Computed values

According to r2SCAN, RuTaGe (space group F-43m) has a net magnetic moment of 0.00 μB/formula unit. According to HSE06, Ti4Bi2Pb2O13 (space group Imm2) has a total magnetic moment of 0.00 μB per formula unit. At the r2SCAN level, Ti3NTe (space group Cmcm) shows a magnetic moment of 0.36 μB/formula unit. According to r2SCAN+rVV10, Ga5AgTe8 (space group P-42m) has a magnetic moment per formula unit of 0.00 μB. According to r2SCAN, Ni5Co2Fe5 (space group C2/m) (remark: another spin order may be lower) has a magnetic moment per formula unit of 21.49 μB. According to LDA+U, CoCs5SeO2 (space group P4/mmm) (remark: another spin order may be lower) has a magnetic moment of 2.00 μB per formula unit. According to r2SCAN+U, FeMnYO5 (space group Pbam) has a total magnetic moment of 2.0 μB per formula unit. According to HSE06, VTlAgF6 (space group F-43m) (remark: another spin order may be lower) has a magnetic moment per formula unit of 1.00 μB. According to LDA, Au3Cu6Pt3Y (space group Imm2) has a total spin moment of 0.00 μB/formula unit. At the r2SCAN+rVV10 level, CuKP3 (space group Fmmm) shows a net magnetic moment of 0.00 μB per formula unit. At the HSE06 level, Cu8V (space group I4/mmm) (remark: not the ground state) shows a magnetic moment per formula unit of 3.03 μB. According to r2SCAN+rVV10, AgLaSI2 (space group R-3m) has a net moment of 0.00 μB/formula unit. According to r2SCAN+rVV10, TiNiCu4Se4 (space group I-4) has a net moment of 0.00 μB/formula unit. At the RPBE level, PdCo (space group P4/mmm) shows a magnetic moment of 2.29 μB per formula unit. At the r2SCAN+rVV10 level, WMo2Te6 (space group Cm) shows a magnetic moment of 0.00 μB per formula unit. According to PBEsol, ZnRuBa2O6 (space group Fm-3m) (remark: not the ground state) has a total magnetic moment per formula unit of 1.98 μB.